{"formula": "ScRh2P2", "sg": "I4/mmm", "xc": "DFT (r2SCAN)", "volume [Å³ per atom]": 15}
{"formula": "O11 Sr4 V4", "sg": "C2/c, no. 15", "xc": "hybrid DFT (HSE06)", "largest atomic moment [μB]": 1.48, "magnetisation [T]": 0.00, "lead of parallel spins over the best other order [meV per magnetic atom]": -5}
{"formula": "kaliochalcite (KH₃Cu₂S₂O₁₀)", "xc": "B3PW91", "net magnetic moment [μB per atom]": 0.1}
{"formula": "YbAtF", "sg": "P4/nmm", "xc": "r²SCAN+rVV10", "mean Bader basin volume (Yb) [Å³]": 16.2, "mean Bader basin volume (At) [Å³]": 47.0, "mean Bader basin volume (F) [Å³]": 12.7}